Within DFT-r2SCAN, La4RuAg2 (C2/m, No. 12) is found to have an elastic constant C44 of 11.5 GPa, an elastic constant C55 of 16.2 GPa, an elastic constant C66 of 23.4 GPa, an elastic constant C15 of -11.1 GPa, an elastic constant C25 of -3.1 GPa and an elastic constant C35 of -5.2 GPa. Within DFT-r2SCAN, YBiRu2O7 (Imma, No. 74) is found to have an elastic constant C44 of 86.8 GPa, an elastic constant C55 of 88.7 GPa and an elastic constant C66 of 88.7 GPa. Within r2SCAN+rVV10, GeS2 (Ibam) is found to have an elastic constant C44 of 4.8 GPa, an elastic constant C55 of 0.2 GPa and an elastic constant C66 of 11.1 GPa. Ba2HoInSe5 (Cmc21) was studied in r2SCAN+rVV10 and r2SCAN, where its elastic constant C11 equals 90.4 GPa, its elastic constant C12 equals 23.5 GPa, its elastic constant C13 equals 32.6 GPa, its elastic constant C22 equals 55.4 GPa, its elastic constant C23 equals 28.3 GPa and its elastic constant C33 equals 62.3 GPa. Within DFT-r2SCAN, LiCaGe2 (Pnma, No. 62) is found to have an elastic constant C11 of 66.1 GPa, an elastic constant C12 of 19.0 GPa, an elastic constant C13 of 30.1 GPa, an elastic constant C22 of 140 GPa, an elastic constant C23 of 22.6 GPa and an elastic constant C33 of 81.6 GPa. Sr2Zn3Al5 (Ibam, No. 72) was studied in DFT-r2SCAN, where its elastic constant C44 equals 53.2 GPa, its elastic constant C55 equals 48.5 GPa and its elastic constant C66 equals 48.6 GPa. Within r2SCAN+rVV10, Bi2Te3 (P-3m1, No. 164) is found to have an elastic constant C11 of 61.0 GPa, an elastic constant C12 of 20.8 GPa, an elastic constant C13 of 15.9 GPa, an elastic constant C33 of 36.8 GPa, an elastic constant C44 of 10.1 GPa and an elastic constant C14 of -1.1 GPa. Within DFT-r2SCAN, YAg8Al4 (I4/mmm) is found to have an elastic constant C11 of 189 GPa, an elastic constant C12 of 65.9 GPa, an elastic constant C13 of 59.6 GPa, an elastic constant C33 of 167 GPa, an elastic constant C44 of 23.8 GPa and an elastic constant C66 of 32.8 GPa. Within DFT-r2SCAN, BaSrP2O7 (Pnma, No. 62) is found to have an elastic constant C11 of 130 GPa, an elastic constant C12 of 40.3 GPa, an elastic constant C13 of 39.4 GPa, an elastic constant C22 of 101 GPa, an elastic constant C23 of 36.7 GPa and an elastic constant C33 of 95.0 GPa. Ca3ZnMnO6 (R-3c, No. 167) was studied in r2SCAN+U, where its elastic constant C11 equals 230 GPa, its elastic constant C12 equals 92.8 GPa, its elastic constant C13 equals 65.7 GPa, its elastic constant C33 equals 317 GPa, its elastic constant C44 equals 66.2 GPa and its elastic constant C14 equals 1.2 GPa. Within r2SCAN+rVV10, kesterite Cu2ZnGeTe4 is found to have an elastic constant C16 of 0.5 GPa. MgZrN2 (R-3m) was studied in DFT-r2SCAN, where its elastic constant C11 equals 448 GPa, its elastic constant C12 equals 101 GPa, its elastic constant C13 equals 66.4 GPa, its elastic constant C33 equals 361 GPa, its elastic constant C44 equals 99.9 GPa and its elastic constant C14 equals -35.2 GPa.